DFT results

At the DFT-HSE06 level, BiRu<sub>2</sub>Sc(110) in Fm-3m (d<sub>slab</sub> = 6.8 Å) (remark: doubtful: it includes the strain energy of another functional's geometry) shows a surface energy of 1.81 J/m^2.